Q: What does r2SCAN+rVV10 give for trigonal CdCl₆Zr (space group P-31m)?
A: The energy of formation is -1.82 eV/atom.